First-principles data

Crystal	Symmetry	Functional	Result
europium rhodium boride (EuRh3B2)	P6/mmm	r2SCAN	boron 2p occupation number per atom 2.3; occupied B 2p band center relative to the Fermi level -4.50 eV
strontium aluminum titanium sulfide (Sr2AlTiS5)	Cmc21	r2SCAN	formation energy from the elements -1.90 eV atom⁻¹